r2SCAN+rVV10 gives BiAl3Te6 in P21/c a unit-cell volume (Z = 4) of 1410 Å³.

r2SCAN+SOC predicts that Pd3Ga3Nb2 in C222 has a unit cell volume of 249.7 Å³ and a number of atoms in the cell of 16.

SevenNet-0 (machine-learned potential) gives Y3Ru2Ni in P4/mmm a cell volume (6 atoms) of 118.9 Å³ and a volume per atom of 19.82 Å³.

BLYP gives Pb2CdSn3Se6 in C2/m a unit-cell volume of 754.3 Å³ and a number of atoms in the cell of 24.